Calculated properties

1. Zr2VSe6 (R-3, #148), two-dimensional structure, 2 ML: PBEsol+DMFT electronic heat capacity coefficient γ 61.632 mJ/(mol K²)
2. Rb2MnU2S6 (C2/m, #12): r2SCAN+rVV10 energy above hull 38 meV/atom, cohesive energy 4.84 eV/atom, states at Fermi level 0.20 per eV per atom, unenhanced Sommerfeld coefficient 5.2 mJ/(mol K²), density 4.76 g/cm³, formation energy with spin-orbit coupling -1.608 eV/atom
3. HfFeSn (P-62m): r2SCAN energy above hull 80 meV/atom, cohesive energy 4.95 eV/atom, states at Fermi level 0.36 per eV per atom, unenhanced Sommerfeld coefficient 2.52 mJ/(mol K²), density 11.04 g/cm³, formation energy with spin-orbit coupling -0.186 eV/atom
4. Ta2CoIr3 (R-3m, #166): PBEsol+DMFT electronic heat capacity coefficient γ 22.578 mJ/(mol K²)
5. Y3CSe2 (Fddd): r2SCAN energy above hull 0.0 meV/atom, cohesive energy 5.82 eV/atom, states at Fermi level 0.28 per eV per atom, unenhanced Sommerfeld coefficient 3.90 mJ/(mol K²), density 5.65 g/cm³
6. Co6AgRu2Al6 (Fmmm, #69): PBEsol+DMFT electronic heat capacity coefficient γ 134.82 mJ/(mol K²)
7. TiFeCoAl (F-43m): r2SCAN isochoric heat capacity (50 K) 5.6 J/(mol K), isochoric heat capacity (100 K) 33.2 J/(mol K), isochoric heat capacity (200 K) 72.0 J/(mol K), isochoric heat capacity (298 K) 85.6 J/(mol K), isochoric heat capacity (600 K) 96.0 J/(mol K), isochoric heat capacity (1000 K) 98.4 J/(mol K)
8. ordered WVS2.5Te1.5 (Pm, #6), -1.5% biaxial strain parallel to (100): PBEsol+DMFT electronic heat capacity coefficient γ 10.254 mJ/(mol K²)